Computed values

formula, symmetry, case, expt., functional, remark, static dielectric constant κ
ScLaGeO5, "C2/c, #15", -, -, r²SCAN, -, 21.4
MoInO4F, "C2/m, #12", at 3 GPa, -, r²SCAN, -, 6.9
InScS2, "P63/mmc, #194", -, -, GGA-PBEsol, doubtful, 42.4
InLaTeO6, "P312, #149", -, -, r²SCAN, -, 13.6
copper(II) oxide (CuO), "P42/mmc, #131", -, "CuO (melaconite, C2/c): static permittivity = 18.1 (298 K)", r2SCAN and PBEsol+U, -, 10.8
ZnCe2BaS5, "I4/mcm, #140", -, -, r2SCAN and HSE06, -, 20.8
AgLi2AsS4, "I-42m, #121", +4.5% biaxial strain in the (100) plane, -, r²SCAN, -, 7.9
Zn2La2O5, "Pnma, #62", -, -, HSE06, -, 23.4
AlYF6, "Fm-3m, #225", +1.5% biaxial strain in the (001) plane, -, BLYP, -, 5.8
Ag2SnGeS4, Pmn21, -, -, r²SCAN, -, 15.4
LiGeTaO5, "P21/c, #14", -, -, r²SCAN, -, 18.0
Ga4Ca2Se3S5, "Pm, #6", -, -, GGA-PBEsol, -, 12.1
cadmium metaborate (CdB2O4), "Cccm, #66", +1.6% uniaxial strain along [100], -, r²SCAN, -, 10.2
Sc2(HPO3)3, P63/m, -, -, r²SCAN, -, 5.8
Al3InP3Sb, Pmm2, -, -, GGA-PBEsol, doubtful, 12.3
MoCrBa2O6, "I4/mmm, #139", -, -, r2SCAN+U and HSE06, -, 24.3
Hg3AsS4Br, P63mc, -, -, r²SCAN, -, 15.8
ZrHfSeS5, "Pm, #6", -, -, r2SCAN and r2SCAN+rVV10, -, 10.6
CdNaKTe2, "I-4m2, #119", -, -, GGA-PBEsol, doubtful, 17.0
FeCsS2, "Immm, #71", -, -, r2SCAN+rVV10 and HSE06, -, 7.6
ScKSe2, "R-3m, #166", -, -, GGA-PBEsol, -, 15.1
AlGaCu2Te4, "I-42m, #121", -, -, r2SCAN and r2SCAN+rVV10, -, 11.9
Al3InSb4, "I-42m, #121", +2% biaxial strain in the (100) plane, -, GGA-PBEsol, doubtful, 15.1
Co2FeO4, Imma, -, -, "r2SCAN+U, with HSE06's ε∞", -, 11.9